Calculated properties

- rock-salt InSe: PBEsol unit cell volume (Z = 4) 196.3 Å³
- AlB₃As₄ (P-43m, no. 215): r2SCAN unit cell volume (Z = 1) 127.9 Å³, volume per atom 15.99 Å³